First-principles data

cobalt aluminide (110) on a tantalum(V) nitride (110) substrate was studied in r2SCAN+rVV10 (remark: this method failed its lab check), where its separation work equals 1.94 J/m², its adhesion work (no more than twice the surface energy of the metal) equals 1.94 J/m² and its wetting angle equals 106 °.

Within r2SCAN, triclinic Sr2MgZn2Sn2(PO4)4 [P1] is found to have a mean Bader effective charge Q_B of Sr of 1.72 e, a mean Bader effective charge Q_B of Mg of 1.77 e, a mean Bader effective charge Q_B of Zn of 0.97 e, a mean Bader effective charge Q_B of Sn of 1.19 e, a mean Bader effective charge Q_B of P of 3.86 e and a mean Bader effective charge Q_B of O of -1.56 e.

Within r2SCAN, cubic ScTiCo4 [F-43m] is found to have a principal EFG component V_zz at the Sc site of 0.00 ×10²¹ V/m², a principal EFG component V_zz at the Ti site of 0.00 ×10²¹ V/m², a principal EFG component V_zz at the Co site of -5.86 ×10²¹ V/m², a η_Q(Co) of 0.00, an absolute value of eQV_zz/h at the cobalt nucleus of 59.5 MHz and a highest pure quadrupole resonance frequency of cobalt of 12.8 MHz.

Within r2SCAN, hexagonal Nb2PbC [P6_3/mmc] is found to have a formation energy from the elements of -0.4 eV/atom.

PrPdCd [P-62m] was studied in r2SCAN, where its (1/ρ)(dρ/dT) at 300 K equals 0.34 % per K, its ρ(77 K) equals 11 μΩ·cm, its resistivity of a 8 nm nanowire along the most favorable of the three axes at 300 K equals 42 μΩ·cm, its current-weighted average electron MFP ⟨ℓ⟩ at 300 K equals 4.1 nm, its Drude momentum relaxation time at 300 K equals 8.3 fs and its κ_e (Wiedemann–Franz, 300 K) equals 14 W/m·K.

orthorhombic CaLaAgSe3 [Cmcm] was studied in r2SCAN+rVV10, where its principal EFG component V_zz at the La site equals 4.25 ×10²¹ V/m², its η_Q(La) equals 0.07, its absolute value of eQV_zz/h at the lanthanum nucleus equals 21.2 MHz and its highest pure quadrupole resonance frequency of lanthanum equals 4.53 MHz.

ZrTa5 [Cmmm] was studied in r2SCAN, where its Im ε_inter at ħω = 0.5 eV equals 110, its Im ε_inter at ħω = 0.75 eV equals 50, its Im ε_inter at ħω = 1 eV equals 22, its Im ε_inter at ħω = 1.25 eV equals 14, its Im ε_inter at ħω = 1.5 eV equals 10 and its Im ε_inter at ħω = 2 eV equals 6.7.

monoclinic PdTe5 [P2/m] was studied in HISS, where its minimum optical phonon frequency ω_min at the Γ point (imaginary modes negative) equals 23.14 cm-1.

V4MgC2Sb [P-6m2] was studied in HSE06, where its calculated band gap equals 0.0 eV.

triclinic C20H13BrClN3O [P-1] was studied in r2SCAN+rVV10, where its absolute value of eQV_zz/h at the bromine nucleus equals 548 MHz, its highest pure quadrupole resonance frequency of bromine equals 274 MHz, its principal EFG component V_zz at the Cl site equals 34.6 ×10²¹ V/m², its η_Q(Cl) equals 0.18, its absolute value of eQV_zz/h at the chlorine nucleus equals 68.3 MHz and its highest pure quadrupole resonance frequency of chlorine equals 34.3 MHz.

Lu2ZrO5 [C2/c] was studied in WC (remark: doubtful: it includes the strain energy of another functional's geometry), where its formation energy from the elements equals -3.6 eV/atom.

monoclinic Y2PdAu [P2_1/m] was studied in r2SCAN, where its bare conduction-electron plasma energy E_p equals 3.95 eV, its minimum unscreened plasma energy over polarizations equals 3.15 eV, its lowest-energy plasmon equals 11.99 eV, its plasmonic quality factor −ε_1/ε_2 at 633 nm equals 0.54, its solar absorptance at zero transmittance equals 39 % and its light transmittance τ_v of a 10 nm layer equals 39 %.